First-principles data

With phonons at Γ and the response to a field (r²SCAN+rVV10), we obtain for CdTe2 in Pa-3 (temperature: 600, carriers: holes, doping: 19) a relative permittivity εr (static, AMSET input) of 21.0 and an effective polar-optical-phonon (POP) energy of 14 meV. With HSE06, we obtain for Ba3TaSn2O9 in P4/mmm a N(E) within ~0.4 eV of EF of 0.064 states/eV per atom. With r2SCAN, we obtain for Zr8C4O in P-4m2 a square root of the per-axis mean-square displacement (MSD) of Zr at 0 K of 0.034 Å, a square root of the per-axis mean-square displacement (MSD) of C at 0 K of 0.054 Å and a square root of the per-axis mean-square displacement (MSD) of O at 0 K of 0.057 Å. Calculations on Ba2Sr3Sn4 in P21/c with r2SCAN yield a magnetization M of 0.09 μ_B/atom. With PET-MAD-S 1.6 (machine-learned potential), we obtain for Cd2Pb2STe3 in P3m1 (remark: without LO-TO splitting) a maximum zone-center phonon frequency (no LO-TO splitting) of 239 cm^-1. Calculations on PbTiGeO5 in C2/c (under 16 GPa) with TASK yield a median photon energy of the optical transitions of 8.105 eV. Calculations on nitrogen at the tellurium position in ZnBe3Te4 in P-43m (defect formation energy minimized over growth conditions) with r²SCAN with HSE06 band edges yield an energy of formation for net charge 0 with the electron chemical potential at the VBM of 3.22 eV and an energy of formation for net charge -1 with the electron chemical potential at the VBM of 3.34 eV. With DSH+SOC, we obtain for LuMoO4Cl in P-1 ((001)-plane biaxial strain: +2%, cell clamped out of plane) a theoretical direct gap Eg,dir of 5.617 eV. Calculations on C15H6F4INO in P21 with HSE06 yield a theoretical electronic band gap of 3.71 eV. Calculations on beryllium aluminate (BeAl2O4) in Pnma with revTPSS yield an elastic tensor component C33 of 498 GPa, an elastic tensor component C44 of 138 GPa and an elastic tensor component C66 of 140 GPa. With r²SCAN+rVV10, we obtain for SiLaZrON glass (25.6 at.% Si, 7.6 at.% La, 5 at.% Zr, 40.2 at.% O and 21.6 at.% N) (remark: a learned potential made the glass) a harmonic phonon specific heat at 500 K of 0.642 kJ/(kg K) and a harmonic phonon specific heat at 600 K of 0.678 kJ/(kg K). With r²SCAN+rVV10, we obtain for RbPaSeS2 in P4/mmm an ab-plane hole mass of 0.88 m_e and a hole eff. mass (c direction) of 0.33 m_e. Calculations on LiAg3In4Te8 in P-4 with r2SCAN yield a G-modulus of 13 GPa and an elastic modulus (E) of 36 GPa. Calculations on a (011) slab of iron(II,III) oxide (Fe3O4) in Imma (outermost layer a half layer of Fe, subsurface Fe and 4 O) with r2SCAN yield a Δz of surface Fe (positive away from the slab center) of -0.31 Å. With r²SCAN+rVV10, we obtain for Ag2CuNbTe4 in P-42m a G-modulus of 15 GPa and an elastic modulus (E) of 37 GPa. With r2SCAN, we obtain for InAlO3 in R3c a directionally averaged hole effective mass (harmonic mean) of 2.735 m_e, a Hill shear modulus of 109.4 GPa, a Hill Young's modulus EH of 275.5 GPa, an elastic tensor component C11 of 402.0 GPa and an elastic tensor component C12 of 163.7 GPa. Calculations on Na6BiTaO8 in P2 with HSE06 yield a magnetization M of 0.00 μ_B/atom. With r2SCAN, we obtain for a (101) slab of Er5Au2Sb in I4/mcm (outermost layer a half layer of Er, subsurface Er and Au) a mean in-plane tensile surface stress of 0.4 N/m. Calculations on BaPdO3 in P6322 with B3PW91 yield a theoretical direct gap Eg,dir of 3.844 eV. Calculations on vacancy-mediated indium diffusion on the cadmium sublattice in cadmium telluride (CdTe) (q = -1) with HSE06 (remark: this method missed its lab check) yield a barrier to long-range migration in 3D of 1.39 eV. With SevenNet-0 (machine-learned potential), we obtain for CaAu3Ni2 in P6/mmm a frequency of the lowest Γ-point optical mode (negative values denote imaginary frequencies) of 14.21 cm^-1. With r²SCAN+rVV10 with HSE06 band edges, we obtain for a zinc vacancy in Ba2ZnSb2 in Ibam a transition level ε(-/0) measured from the VBM of 0.02 eV, a transition level ε(-/0) measured down from the CBM of 0.78 eV, a transition level ε(2-/-) measured from the VBM of 0.07 eV and a transition level ε(2-/-) measured down from the CBM of 0.72 eV. Calculations on AgBi3O6 in Cmc21 with r2SCAN yield a 4d-projected electron count per Ag site in the occupied bands of 9.5, an Ag 4d-band center vs. EF (occupied states) of -3.57 eV, a 6s-projected electron count per Bi site in the occupied bands of 1.7, a Bi 6s-band center vs. EF (occupied states) of -8.90 eV, a 6p-projected electron count per Bi site in the occupied bands of 1.3 and a Bi 6p-band center vs. EF (occupied states) of -4.39 eV. Calculations on Fe5Si3 in Pbam with r2SCAN yield a theoretical electronic band gap of 0.00 eV. Experiment gives Fe5Si3 (P63/mcm) a band gap of 0 eV (metallic, no gap). Calculations on NaTl3Np3S8 in R-3m with r²SCAN+rVV10 yield a cell volume per atom of 27.3 Å³/atom. With HSE06, we obtain for Sr on Ag's site in Ag2AlBS4 in I-4 (site 2c at 0 0.5 0.25) a transition level ε(-/+) measured from the VBM of 2.97 eV and a transition level ε(-/+) measured down from the CBM of 0.25 eV. Calculations on a neutral P vacancy in LaCu4P3 in P4/nmm (site 2c at 0.25 0.25 0.47, P-rich) with r2SCAN (remark: ends as Cu on P's site beside a vacancy of Cu) yield a ΔEf without atomic relaxation of 2.35 eV and a total moment difference (final − initial) of 0.0 μ_B. Calculations on V6MnFe in P4/mmm with r2SCAN yield a single-crystal elastic constant C11 of 219 GPa, a single-crystal elastic constant C12 of 118 GPa, a single-crystal elastic constant C13 of 54.6 GPa, a single-crystal elastic constant C33 of 281 GPa, a single-crystal elastic constant C44 of 50.2 GPa and a single-crystal elastic constant C66 of 113 GPa. With r²SCAN+rVV10, we obtain for Pnma Ca2SiO4(100) on R-3m KTbS2(10-14) an interfacial work of separation of 0.69 J m⁻², a shortest distance across the interface of 2.37 Å and an interface dipole barrier of -1.30 eV. Calculations on RbTl3I4 in Cmmm with r²SCAN+rVV10 shifted to the HSE06 gap yield a zero-frequency electronic refractive index of 2.19, an optical permittivity ε_opt of 4.78, an optical constant n at 589 nm of 2.33, an optical birefringence (λ → ∞) of 0.004, a 589 nm birefringence of 0.006 and a νd of 11. Calculations on Tm on Sr's site in SrCuSeF in P4/nmm (in the growth that favours it most) with r²SCAN with HSE06 band edges (remark: further charges may be stable) yield a midgap formation energy of 1.80 eV. With r2SCAN, we obtain for a (31-1) slab of Sr4SeS3 in C2/m a surface formation energy of 0.44 J m⁻².